{"formula": "intermetallic Cu5Ag3", "sg": "Amm2", "xc": "EAM (force field)", "unit cell volume [Å³]": 228.4, "number of atoms in the cell": 16, "volume per atom [Å³]": 14.27}
{"formula": "strontium calcium silver fluoride (SrCaAgF5)", "sg": "P212121", "xc": "r2SCAN", "unit cell volume [Å³]": 454.1, "number of atoms in the cell": 32}